First-principles data

rutile GeO2 [P42/mnm], Ga on Ge's site next to Ga on Ge's site | HSE06 | acceptor ionization energy (0/-): 0.29 eV | acceptor level (0/-) below E_c: 3.45 eV | double acceptor level (-/2-) above E_v: 0.79 eV | double acceptor level (-/2-) below E_c: 2.95 eV
ordered Mg0.5Hg0.5Te [R3m, No. 160] | r²SCAN+rVV10 shifted to the HSE06 gap | calculated blueshift of the absorption onset from the bandgap: 0.03 eV | direct absorption edge (α = 10 μm⁻¹): 2.04 eV | linear absorption coefficient (direct transitions, 589 nm): 11 per μm | photovoltaic efficiency limit of a 0.5 μm film from direct optical transitions: 30.2 %
C4H12ClP [P63mc, No. 186] | HSE06 | calculated minimum vertical gap between the valence and conduction bands: 6.25 eV | calculated fundamental gap including spin–orbit effects: 6.19 eV
F6GeMnNa2 [R3, No. 146] | r²SCAN+U | F 2p electron count per atom (filled states): 5.7 | F 2p-band center vs. VBM (occupied states): -4.53 eV
BaPb3Pd [I4mm, No. 107] | PBEsol | ΔE_f: -0.49 eV per atom
Br10PdY6 [P-1, No. 2], T = 300 K | r²SCAN+rVV10 | lattice thermal conductivity κ_L: 0.86 W m-1 K-1 | isotope-pure lattice thermal conductivity (LTC): 0.87 W m-1 K-1 | lattice thermal conductivity at a grain size of 100 nm: 0.67 W m-1 K-1 | thermal diffusivity α (lattice only): 0.66 mm²/s | C_V/V: 1.30 MJ/(m³ K) | heat-capacity-weighted anharmonic phonon linewidth as a percentage of frequency: 2.7
GeP [R3m, No. 160], two-dimensional crystal, N = 3 layers | r²SCAN+D3(BJ) | cleavage energy: 0.32 J/m2
MgNbPd2 [P4/mmm, No. 123] | r2SCAN | shortest Mg–Pd bond length: 2.74 Å | shortest Nb–Pd bond length: 2.83 Å
Ca5FeO6 [C2/m, No. 12], T = 300 K | r²SCAN+U | median mean free path (MFP) of heat-conducting phonons: 41 nm | median heat-carrier speed: 4.3 km s⁻¹ | median relaxation time of heat-carrying phonons: 8.3 ps
MoO4Ra [I41/a, No. 88] | r²SCAN shifted to the HSE06 gap | refractive index n (λ → ∞): 1.92 | clamped-ion dielectric permittivity ε(∞): 3.68 | n at 589 nm: 1.96 | long-wavelength Δn: 0.027 | birefringence Δn at 589 nm: 0.029 | Abbe number: 34
MgHfV2O6 [P1] | r²SCAN+U and HSE06 | highest polar LO phonon frequency: 764 cm^-1
Ir2PtSc3 [P4/mmm, No. 123] | r2SCAN | unscreened plasma energy of the conduction electrons: 5.45 eV | smallest eigenvalue of the unscreened plasma frequency tensor: 4.12 eV | energy of the lowest-lying plasmon: 12.41 eV | plasmonic quality factor −ε_1/ε_2 at 633 nm: 0.72 | absorptance averaged over the solar spectrum in the opaque limit: 37 % | T_vis of a 10 nm film: 43 %
Ti3Pt2Ga [P4/mmm] | r2SCAN | lowest ω_opt(Γ) (< 0 if imaginary): 67.16 cm^-1
P63/mmc NiSb(0001) on P42/nmc Zn3P2(101) | r²SCAN+rVV10 | minimum distance across the interface d_min: 2.16 Å
La3Se4 [I-43d] | r2SCAN | shear modulus μ: 23 GPa | Young's modulus: 62 GPa
(20-3) CaO6Sc4 surface [C2/m, No. 12] | r2SCAN | surface energy γ: 1.42 J/m2
S5SeSn2Zr [Cm, No. 8], two-dimensional crystal, N = 2 layers | HSE06+D3 | cleavage energy: 0.22 J/m2
P2Pd2Zr [P-3m1, No. 164] | HSE06 | lowest ω_opt(Γ) (< 0 if imaginary): 126.8 cm^-1
N6Zn [P1, No. 1], neutral Cl interstitial (Cl_i), 28-atom supercell | r²SCAN+D3(BJ)-ATM | cell spin magnetic moment: 1 μB | max. atomic spin moment m_s: 0.138 μB
LaTaO4 [C2/c], at 600 K | r2SCAN | lattice thermal conductivity κ_L: 2.1 W m-1 K-1 | isotope-pure lattice thermal conductivity (LTC): 2.1 W m-1 K-1 | lattice thermal conductivity at a grain size of 100 nm: 1.9 W m-1 K-1 | thermal diffusivity α (lattice only): 0.77 mm²/s | C_V/V: 2.79 MJ/(m³ K) | heat-capacity-weighted anharmonic phonon linewidth as a percentage of frequency: 6.1
Al3Ga2In2Sb7 [R3m, No. 160] | PET-OMat-S (machine-learned potential) | Hill shear modulus: 23.15 GPa | Young's modulus E in the Hill approximation: 58.77 GPa | C11: 76.48 GPa | C12: 27.00 GPa | C13: 22.28 GPa | C33: 86.41 GPa
orthorhombic LaScO3 [Pnma] | r2SCAN | centroid of the La-projected phonon DOS: 128 cm^-1 | centroid of the Sc-projected phonon DOS: 300 cm^-1 | centroid of the O-projected phonon DOS: 376 cm^-1
AgAu6Sb [Fmmm, No. 69] | r2SCAN | average QTAIM atomic volume of Ag: 15.9 Å³ | average QTAIM atomic volume of Au: 18.7 Å³ | average QTAIM atomic volume of Sb: 19.1 Å³
C14H15NO3S [P21, No. 4] | r²SCAN+rVV10 | Pugh's ductility index (B/G): 2.25 | longitudinal sound velocity: 3.61 km s⁻¹ | transverse sound velocity: 1.91 km s⁻¹ | average speed of sound: 2.13 km s⁻¹ | θ_D: 299 K | κ_min: 0.91 W m-1 K-1
BaO (100)/CsPbCl3 (100) heterojunction | r²SCAN+rVV10 with HSE06 band edges | VBO (BaO − CsPbCl3): -1.57 eV | CBO (BaO − CsPbCl3): 0.104 eV
GaBi [Fmmm] | r²SCAN+rVV10 | Ga-4s N(E_F) per eV per Ga atom: 0.10 | Ga-4p N(E_F) per eV per Ga atom: 0.24 | Bi-6s N(E_F) per eV per Bi atom: 0.037 | Bi-6p N(E_F) per eV per Bi atom: 0.44
Be3Se4Zn [P-43m, No. 215] | TASK | calculated difference between the minimum direct gap and the fundamental gap with the TASK functional: 0.00 eV
ZrTi2Co2 [Cmc21] | r2SCAN | optical dielectric constant (real part, 633 nm): 7.1 | imaginary dielectric function ε_2(633 nm): 26
B4MnNd [Pbam, No. 55] | r2SCAN | Nd 5d electron count per atom (filled states): 2.2 | normalized first moment of the occupied Nd 5d projected density of states about E_F: -3.82 eV | Mn 3d electron count per atom (filled states): 5.6 | normalized first moment of the occupied Mn 3d projected density of states about E_F: -2.65 eV | B 2p electron count per atom (filled states): 2.5 | normalized first moment of the occupied B 2p projected density of states about E_F: -4.08 eV
Sr2Bi3 [Pnna] | r²SCAN + SOC (remark: The undoped crystal's own electrons and holes change the coefficient by 10 μV/K or more up to 10²¹ per cm³ at 300 K, up to 10²¹ at 600 K and up to 10²¹ at 900 K, and the second set's often at heavier doping and lower temperature too. Those values, of which some even have their sign reversed, hang on the overlap, and on giving electrons and holes the same relaxation time. r2SCAN can close a real gap. HSE06 gives these bands no gap) | intrinsic carrier concentration n_i at room temperature: 9.5e+20 per cm³ | intrinsic carrier concentration n_i at T = 600 K: 9.8e+20 per cm³ | intrinsic carrier concentration n_i at T = 900 K: 1e+21 per cm³
C8H8Br2CdN2S2 [P-1, No. 2] | r²SCAN+rVV10 | ΔE_f: -0.16 eV per atom
HfTi4N5 [Immm], +1% uniaxial strain along [010] | r2SCAN | calculated VBM–CBM gap: 0.00 eV